r²SCAN with HSE06 band edges run on PdBi2–AlGaN2(10-10) interface (remark: this method failed its lab check) finished: electron barrier = 1.94 eV, hole barrier = 2.24 eV
r²SCAN with HSE06 band edges run on Nb on diamond(110) (remark: this method failed its lab check) finished: electron barrier = 4.32 eV, hole barrier = 0.98 eV
r²SCAN with HSE06 band edges run on RhIn–InP(100) interface (remark: this method failed its lab check) finished: electron barrier = 0.40 eV, hole barrier = 0.94 eV
r²SCAN with HSE06 band edges run on ErAu–AlGaN2(10-10) interface (remark: this method failed its lab check; 4f levels left out) finished: electron barrier = 1.70 eV, hole barrier = 2.48 eV
r²SCAN with hybrid band edges run on a-Dy0.8Si0.2O1.6 on InP (remark: a learned potential made the glass; this method failed its lab check; 4f levels left out) finished: electron barrier = 2.626 eV, hole barrier = 2.166 eV
r²SCAN+rVV10 with HSE06 band edges run on I4/mmm TaNi2(110) on I41/a SrZnF4(001) (remark: this method failed a lab check: a barrier's change between two metals on one substrate) finished: electron barrier = 1.90 eV, hole barrier = 5.76 eV
r²SCAN+rVV10 with HSE06 band edges run on Fm-3m HoTe(100) on I4/mcm TlInTe2(211) (remark: this method failed a lab check: a barrier's change between two metals on one substrate; 4f levels left out) finished: electron barrier = 0.126 eV, hole barrier = 0.787 eV
r²SCAN+rVV10 with HSE06 band edges run on LaP(100) covered by Th(111) (remark: this method failed a lab check: a barrier's change between two metals on one substrate) finished: electron barrier = -0.46 eV, hole barrier = 0.53 eV
r²SCAN with HSE06 band edges run on LaGe–SiGe(100) interface finished: electron barrier = 0.438 eV, hole barrier = 0.596 eV
r²SCAN with HSE06 band edges run on Nb2Se3 on Si(110) (remark: this method failed its lab check) finished: electron barrier = 0.54 eV, hole barrier = 0.58 eV
r²SCAN with HSE06 band edges run on Pd–BeTe(001) interface (remark: this method failed a lab check: a barrier's change between two contacts on one III–V crystal; this method failed a lab check: a barrier's change between two nitrides or other such compounds on Si or Ge) finished: electron barrier = 1.95 eV, hole barrier = 0.46 eV
r²SCAN with hybrid band edges run on a-Si2Tb2O7 on 1L-WSe2 (remark: a learned potential made the glass; this method failed its lab check; 4f levels left out) finished: electron barrier = 2.011 eV, hole barrier = 3.469 eV
r²SCAN with HSE06 band edges run on ErSi–BP(001) interface (remark: this method failed a lab check: a barrier's change between two contacts on one III–V crystal; this method failed a lab check: a barrier's change between two nitrides or other such compounds on Si or Ge; 4f levels left out) finished: electron barrier = 0.868 eV, hole barrier = 1.08 eV
r²SCAN with hybrid band edges run on amorphous Ti0.6La0.4O1.54N0.17 on 4H-SiC (remark: a learned potential made the glass; this method failed a lab check: barrier for electrons) finished: electron barrier = -0.249 eV
r²SCAN+rVV10 with HSE06 band edges run on Al2Ge2O7(100) covered by ScGe(001) (remark: this method failed a lab check: a barrier's change between two metals on one substrate) finished: electron barrier = 1.08 eV, hole barrier = 4.57 eV
r²SCAN with HSE06 band edges run on Sb–AlSb(001) interface (remark: this method failed a lab check: a barrier's change between two contacts on one III–V crystal; this method failed a lab check: a barrier's change between two nitrides or other such compounds on Si or Ge) finished: electron barrier = 0.626 eV, hole barrier = 0.945 eV